Te3Se4 (space group C2/m) by r2SCAN+rVV10 → convex hull distance ΔE_hull 127 meV atom⁻¹, atomization energy per atom 2.51 eV/atom, N(EF) 0.29 per eV per atom, band value of the electronic specific heat coefficient 4.76 mJ/(mol K²), density 5.48 g/cm³, energy of formation including the spin-orbit interaction 0.112 eV/atom